First-principles data

Task: estimate the PET-MAD-S 1.6 (machine-learned potential) result for hexagonal Nb2Zr3HfN6 in P-6m2, no. 187.
Answer: volume of the conventional unit cell 137.4 Å³ and number of formula units Z 1

Task: estimate the SevenNet-l3i5 (machine-learned potential) result for HfO2 in Pca21.
Answer: conventional cell volume (12 atoms) 135.3 Å³